Computed values

## trigonal AuCaP2Zn (P3m1, no. 156)
PBEsol results
volume of the conventional unit cell (5 atoms): 95.45 Å³
volume per atom: 19.09 Å³

## cubic PPb2ScSe6 (Fm-3m, no. 225)
PET-MAD-S 1.6 (machine-learned potential) results
volume of the conventional unit cell: 1011 Å³
number of atoms in the cell: 40

## trigonal GaNiTe2 (P3m1, no. 156)
r²SCAN+rVV10 results
volume of the conventional unit cell: 475.6 Å³
number of atoms in the cell: 20

## triclinic C9H14GdN3O10 (P-1, no. 2)
r²SCAN+rVV10 results
volume of the conventional unit cell (74 atoms): 677.1 Å³

## hexagonal AgAu (P-6m2, no. 187)
r2SCAN results
volume of the conventional unit cell (Z = 1): 42.76 Å³

## orthorhombic As4Be8CdCsNi12 (Pmmm, no. 47)
r2SCAN results
volume of the conventional unit cell: 341.4 Å³
number of atoms in the cell: 26

## CdSnP2 (R3m)
LDA results
volume of the conventional unit cell (hexagonal axes, 12 atoms): 295.9 Å³
volume per atom: 24.66 Å³

## monoclinic ordered TiGe0.5Si1.5 (C2, no. 5)
PET-MAD-S 1.6 (machine-learned potential) results
volume of the conventional unit cell: 172.0 Å³
number of atoms in the cell: 12
volume per atom: 14.33 Å³

## tetragonal O4SiZn2 (I-4, no. 82)
r2SCAN results
volume of the conventional unit cell: 169.5 Å³
number of formula units Z: 2

## orthorhombic MgNiO3 (Pnma, no. 62)
PET-OMat-S (machine-learned potential) results
volume of the conventional unit cell (Z = 4): 191.2 Å³

## Eu2SrP2O8 (R-3m)
PBEsol results
volume of the conventional unit cell (hexagonal axes, Z = 3): 486.7 Å³

## orthorhombic CMo (Cmcm, no. 63)
r²SCAN+SOC results
volume of the conventional unit cell: 90.02 Å³
number of atoms in the cell: 8
volume per atom: 11.25 Å³

## KNaNb2O6 (R3)
SevenNet-0 (machine-learned potential) results
volume of the conventional unit cell (hexagonal axes): 440.4 Å³
number of atoms in the cell: 30

## monoclinic O6OsSr2Zn (C2/m, no. 12)
PBEsol results
volume of the conventional unit cell (20 atoms): 246.2 Å³

## La2GeAt2 (R-3m)
r²SCAN+rVV10 results
volume of the conventional unit cell (hexagonal axes): 582.3 Å³
number of formula units Z: 3

## tetragonal I2La2O8SbY3 (I4mm, no. 107)
SevenNet-l3i5 (machine-learned potential) results
volume of the conventional unit cell (32 atoms): 622.9 Å³